Calculated properties

According to r2SCANh, Ag4Ga3O32S8Sc (space group C2/m) has a ρ_calc of 3.99 g cm⁻³ and a signed distance to the hull of all other phases (positive above) of 7 meV per atom.

According to r²SCAN, MnNi2Al5 (space group I4/mmm) has a magnetisation μ0M of 0.30 T and a spin polarization at the Fermi level of 2 %.